Computed values

formula; space group; theory; result
orthorhombic germanium(II) sulfide; -; LDA; unit cell volume (Z = 4) 152.9 Å³
GaZnAsPo; P63mc, hexagonal; r2SCAN; unit cell volume (8 atoms) 215.5 Å³
SrGe2Br6; C2/m, monoclinic; vdW-DF-C09; unit cell volume (18 atoms) 541.6 Å³
SnRb2Cl4; C2/m, monoclinic; r2SCAN+rVV10; "unit cell volume 429.1 Å³; number of atoms in the cell 14; volume per atom 30.65 Å³"
YLaPo2; P4/mmm, tetragonal; HSE06; "unit cell volume 135.6 Å³; number of atoms in the cell 4"
YCaBa2Te4; P2/m, monoclinic; r2SCAN+rVV10; unit cell volume (Z = 1) 286.3 Å³
Ga2Hf3Sb; Cmcm, orthorhombic; r2SCAN; "unit cell volume 479.8 Å³; number of atoms in the cell 24"
Ti2SiSn; P-6m2; LDA; "unit cell volume 66.96 Å³; number of atoms in the cell 4"
Sn4Sc5O8F7; C2/m, monoclinic; r2SCAN+rVV10; "unit cell volume 782.4 Å³; number of formula units Z 2; volume per atom 16.30 Å³"
Cu2TeSe; P-6m2, hexagonal; PBE; "unit cell volume 76.19 Å³; number of formula units Z 1"
LiPd3Pt2; P4/mmm, tetragonal; vdW-DF2; "unit cell volume (6 atoms) 97.83 Å³; volume per atom 16.30 Å³"
SnNiAu2; Fm-3m, cubic; MACE-MPA-0 (machine-learned potential); "unit cell volume 277.1 Å³; number of formula units Z 4; volume per atom 17.32 Å³"